Ga₄Hf₂Nb₃ in P2₁/c, monoclinic was studied in r2SCAN meta-GGA, where its density of states at the Fermi energy including spin-orbit interaction equals 0.54 per eV per atom.
N on O's site in Ca11Al14O32 in C2 (site 4c at 0.15 0.55 0.44) was studied in r²SCAN with HSE06 band edges, where its unpaired electron count at charge +1 equals 2, its unpaired electron count at charge 0 equals 1 and its unpaired electron count at charge -1 equals 0.00.
Al₇Hf₆(20-25) surface in R-3m, rhombohedral was studied in r2SCAN meta-GGA, where its specific surface energy equals 1.93 J/m².
Within r2SCAN meta-GGA, Nd₄O₄Se₃ in Amm2, orthorhombic is found to have a G of 34.6 GPa, a tensile modulus of 91.8 GPa, a Poisson ratio (ν) of 0.33, a density of 6.60 g/cm^3, a bulk modulus B of 87.1 GPa and an A_U of 3.3. In the lab, Nd4O4Se3 (Amm2) shows a density of 6.86 g/cm³ (X-ray density).
Within r²SCAN+D3(BJ)-ATM, AgS₂Y(11-20) surface in P3m1, trigonal (10.0 Å film) is found to have a surface electron affinity χ of 2.83 eV.
Within HSE06 hybrid DFT, AlSe₃Si(10-13) surface in P-31m, trigonal (terminated by Se over Se, half a plane of Si, Se, Al, Se and Se, from the bulk band edges) is found to have a surface electron affinity χ of 3.85 eV.
CaHfNi₂ in Fm-3m, cubic was studied in r²SCAN, with independent particles, where its extinction coefficient k of the film at 365 nm equals 2.33 and its thin-film refractive index (n) at λ = 365 nm equals 2.32.
Within r2SCAN meta-GGA, Au₂Ni₃Sr in P6/mmm, hexagonal is found to have a reflectance at a wavelength of 450 nm of 53 %, a reflectance at a wavelength of 550 nm of 56 %, a reflectance at a wavelength of 633 nm of 57 % and a reflectance at a wavelength of 650 nm of 58 %.
orthorhombic nickel orthoarsenate was studied in r²SCAN+U, where its asymptotic Curie temperature equals -19 K.
Cl₆Fr₂LiSb in Fm-3m, cubic was studied in r²SCAN+rVV10 shifted to the HSE06 gap, where its direct absorption onset at α = 10 μm⁻¹ equals 4.17 eV, its optical absorption coefficient for vertical transitions at a wavelength of 589 nm equals 0.00 per μm and its limiting efficiency of a 0.5-micrometre-thick solar cell based on the direct absorption spectrum equals 0.0 %.
C incorporated on the O sublattice in calcium tetraborate in Pmn2₁, orthorhombic (site 4b at 0.23 0.86 0.66) was studied in r²SCAN with HSE06 band edges (remark: further charges may be stable), where its (0/-1) thermodynamic transition level above the valence band edge equals 2.99 eV, its (0/-1) thermodynamic transition level below the conduction band edge equals 5.60 eV, its (-1/-2) thermodynamic transition level above the valence band edge equals 5.16 eV and its (-1/-2) thermodynamic transition level below the conduction band edge equals 3.43 eV.
Within G0W0 with spin-orbit coupling, bismuth orthoniobate in Cc, monoclinic is found to have a computed energy gap of 4.16 eV. As measured, BiNbO4 (phase not stated) has a band gap of 3.5 eV.